Simulation summary

Formula	Space group	System	Theory	Remark	Result
Ba2InSbSe5	Cmc21, No. 36	interstitial hydrogen (H_i)	HSE	By its imaginary polar vibration the perfect crystal would distort at 0 K, and these numbers are for the undistorted form	transition level above valence band (+1/-1) 1.11 eV; transition level below conduction band (+1/-1) 0.36 eV
zirconium pyroarsenate	C2/c, No. 15	hole transport	r2SCAN with spin–orbit coupling	-	Seebeck coefficient at 300 K (doping 1e+18 per cm³) 690 μV/K; Seebeck coefficient at 300 K (doping 1e+19 per cm³) 492 μV/K; Seebeck coefficient at 300 K (doping 1e+20 per cm³) 296 μV/K; Seebeck coefficient at 300 K (doping 1e+21 per cm³) 122 μV/K
Cs2AgNpI6	P-3m1, No. 164	-	r2SCAN+rVV10 shifted to the HSE06 gap	-	refractive index at long wavelengths 1.96; electronic permittivity 3.84; refractive index at 589 nm 2.02; birefringence at long wavelengths 0.020; birefringence at 589 nm 0.026; Abbe number 21
Na2Cr2AsS6	C2/m, No. 12	-	r²SCAN	-	mean Bader charge (Na) 0.86 e; mean Bader charge (Cr) 1.42 e; mean Bader charge (As) 1.05 e; mean Bader charge (S) -0.94 e
Lu2Nb2O7	Fd-3m, No. 227	-	r²SCAN	-	states at the Fermi level 0.035 per eV per atom
a-AlSiYOx (Al:Si:Y = 50:25:25)	-	-	r²SCAN	a learned potential made the glass	formation energy -3.254 eV/atom
BaCoPdSb2	P4/nmm, No. 129	-	r²SCAN	-	states at Fermi level with spin-orbit coupling 0.43 per eV per atom
Cu3WAs2	P-4m2, No. 115	with the lattice vectors of CrCu3As2	HSE	-	lowest optical phonon at the zone centre (negative if imaginary) 66.20 cm⁻¹